[r2SCAN+rVV10] (110) Cd4Te3Se surface (I-42m): surface semilocal ionisation energy = 5.62 eV, surface semilocal electron affinity = 4.54 eV
[r2SCAN+rVV10] LaTa3W3MoS14 (P-6), (0001) surface: surface semilocal ionisation energy = 3.29 eV, surface semilocal electron affinity = 2.18 eV
[r2SCAN+rVV10] Y2O2(CO3) (yttrium dioxycarbonate) (Cmcm), (110) facet: surface semilocal ionisation energy = 6.84 eV, surface semilocal electron affinity = 2.06 eV
[r2SCAN+rVV10] ZnSbO2Cl (P21/m), (010) surface, atoms: as cut: surface semilocal ionisation energy = 5.66 eV, surface semilocal electron affinity = 2.51 eV
[r2SCAN+rVV10] Sr2Ge (Pnma), (010) surface, atoms: as cut: surface semilocal ionisation energy = 3.51 eV, surface semilocal electron affinity = 2.90 eV